Compound, Space group, Method, Volume of the conventional unit cell [Å³], Number of formula units Z
La2CdGe3, Pnma, r²SCAN, 605.8, 4